DFT results

When Ca₂CrP₂O₉ in #11 is calculated with DFT (r2SCAN) (remark: another spin order may be lower), the net moment per formula unit is 2.00 μB.
We ran AM05+U on Cu₄Co₂SiGeO₁₀ in #8 (remark: another spin order may be lower) and found that its net magnetic moment is 10.06 μB/formula unit.
We ran DFT (LDA) on spinel CuTi₂S₄ and found that its magnetic moment is 0.00 μB per formula unit.
We ran DFT (r2SCAN) on L21 DyAg₂In (remark: other calculations of this phase find no net moment) and found that its magnetic moment per formula unit is 4.82 μB.
We ran r²SCAN+rVV10 on MgZn3O4 in Pmn21 and found that its net moment is 0.00 μB/formula unit.
When Hf₆Ga₂Pb₃C₃ in #164 is calculated with DFT (r2SCAN), the total spin moment is 0.00 μB per formula unit.
We ran DFT (r2SCAN) on Fe6As4O15 in P-1 and found that its magnetic moment is 0.00 μB/formula unit.
When LiAlTiO₄ in #74 is calculated with HSEsol, the magnetic moment is 0.00 μB per formula unit.
When MnTcI₂Br₄ in #1 is calculated with r²SCAN+U (remark: the magnetic order is undecided), the total spin moment is 0.00 μB per formula unit.
When Gd₂Zn₂P₃ in #12 is calculated with PBE+U (remark: another spin order may be lower), the total magnetic moment is 14.83 μB per formula unit.
We ran DFT (r2SCAN) on Pt₂RhGe in #69 and found that its net magnetic moment is 0.00 μB/formula unit.
When Zr₂CBi₂ in #194 is calculated with DFT (r2SCAN), the total magnetic moment per formula unit is 0.00 μB.